Calculated properties

## CuSnO2 (P4mm)
PBE+D3(BJ) results
unit cell volume (Z = 1): 60.21 Å³
volume per atom: 15.05 Å³

## Li4P2Sr (Cmmm, orthorhombic)
r²SCAN+D3(BJ) results
cell volume: 259.2 Å³
number of formula units Z: 2

## Fe4Ni2PdPt (Cmmm, orthorhombic)
DFT (LDA) results
conventional cell volume (16 atoms): 186.9 Å³

## CuZn2GaO4 (P-3m1)
DFT-r2SCAN results
unit cell volume (Z = 1): 91.60 Å³